Calculated properties

Cu3Fe5 [No. 166] / EAM (force field) / conventional cell volume (hexagonal axes): 285.4 Å³ / number of formula units Z: 3
HgCl2 [Pnma] / r²SCAN+D4 / unit cell volume (12 atoms): 326.2 Å³ / volume per atom: 27.18 Å³
Mo12CoIr3 [Fm-3] / GGA-PBEsol / unit cell volume (64 atoms): 947.7 Å³ / volume per atom: 14.81 Å³
La5YAg4 [P4/mmm] / GGA-PBEsol / cell volume: 277.9 Å³ / number of formula units Z: 1 / volume per atom: 27.79 Å³